compound  space group  method  result
monoclinic Au1 B1 Pd4  C2/m, #12  r²SCAN with the coupling to phonons  Sommerfeld coefficient γ in r2SCAN 4.54 mJ/(mol K²)
Sr4In3Ga  Pmm2  r2SCAN meta-GGA  permittivity at 633 nm (ε1) -4.8; permittivity at 633 nm (ε2) 16
trigonal Al1 O9 Sr3 Ti2  P-3m1, #164  r2SCAN meta-GGA  elastic constant (C11) 332 GPa; elastic constant (C12) 107 GPa; elastic constant (C13) 102 GPa; elastic constant (C33) 337 GPa; elastic constant (C44) 108 GPa; elastic constant (C14) 6.5 GPa
tetragonal Al2 Co1 Ni1 Pt2 Ti2  P-4m2, #115  r2SCAN meta-GGA  mean Bader basin volume (Ti) 9.2 Å³; mean Bader basin volume (Co) 14.7 Å³; mean Bader basin volume (Ni) 14.8 Å³; mean Bader basin volume (Pt) 25.5 Å³; mean Bader basin volume (Al) 6.3 Å³